Calculated properties

Sc2HBr3 (C2/m) by hybrid DFT (HSE06) → calculated gap of one spin 1.55 eV
CdHgTe2(110) slab (I-42d, #122), 9.2 Å thick by hybrid DFT (HSE06) → surface ionization energy 5.55 eV
amorphous Si60N40 at 2.467 g/cm³ by r²SCAN+rVV10 (remark: a learned potential made the glass) → pressure -5.4 GPa
Co(SCN)2 (C2/m, #12) by r²SCAN+rVV10 → energy of formation 0.13 eV per atom [measured: formation enthalpy 24.2 kcal/mol (298 K, thiocyanate)]
CuAlSnS4 (I-4) by SevenNet-l3i5 (machine-learned potential) (remark: without LO-TO splitting) → top optical phonon 420 cm⁻¹
ScAl3(100)/orthorhombic BaTiO3(100) by r²SCAN+rVV10 (remark: this method failed a lab check: work of separation) → work of separation 2.35 J/m²
Ca4ScSe5 (I4/mmm, #139) by r²SCAN+rVV10 → shear modulus 40.5 GPa, Young's modulus 98.8 GPa, Poisson ratio 0.22, density 4.08 g/cm³, hydrostatic bulk modulus 59.0 GPa, universal anisotropy index 0.56
V(OH)Cl (R3m) by r²SCAN+U+rVV10 → volume 13.0 Å³ per atom
Rb3KU2Te6 (C2/m, #12) by r²SCAN+rVV10 → mean Bader basin volume (Rb) 30.7 Å³, mean Bader basin volume (K) 21.8 Å³, mean Bader basin volume (U) 23.6 Å³, mean Bader basin volume (Te) 52.6 Å³
Sr2AgBiO6 (P21/c, #14) by DFT (r2SCAN) → energy above hull 46 meV/atom, cohesive energy 4.26 eV/atom, density 6.52 g/cm³, formation energy with spin-orbit coupling -1.642 eV/atom
Ba2Ni2Pt (P-3m1) by hybrid DFT (HSE06) → density of states within about 0.4 eV of the Fermi level 0.592 states/eV per atom, highest zone-centre vibration of the computed cell 192.4 cm⁻¹, energy of mixing from Ba2Ni3 and Ba2Pt3 in the P-3m1 structure -81.03 meV/atom
FeRh6Ga5 (Cmmm, #65) by DFT (r2SCAN) (remark: metallic, and in good metals electrons carry most of the heat) → bulk over shear modulus 2.57, longitudinal sound speed 5.57 km/s, transverse sound speed 2.82 km/s, mean sound speed 3.16 km/s, Debye temperature 396 K, minimum lattice thermal conductivity 1.1 W/(m K)
Sc6In3PN2 (C2/m, #12) by hybrid DFT (HSE06) → volume 18.6 Å³ per atom
Li2FeAlO4 (Pc) by r²SCAN+U → nearest neighbours (Al–O) 1.76 Å, nearest neighbours (Fe–O) 1.88 Å, nearest neighbours (Li–O) 1.95 Å
Tl4InBr7 (C2/m, #12) by r²SCAN+rVV10 shifted to the HSE06 gap → refractive index at long wavelengths 2.13, electronic permittivity 4.52, refractive index at 589 nm 2.23, birefringence at long wavelengths 0.063, birefringence at 589 nm 0.078, onset of direct absorption at 1 per μm 3.09 eV
Mg5AuIn2 (Pbam) by DFT (r2SCAN) → mean Bader charge (Mg) 1.46 e, mean Bader charge (Au) -2.79 e, mean Bader charge (In) -2.25 e